At the r²SCAN level, the Hf2Nb2Mn6GaAl (01-12) surface (P3m1) shows a surface energy per unit area of 2.29 J m⁻².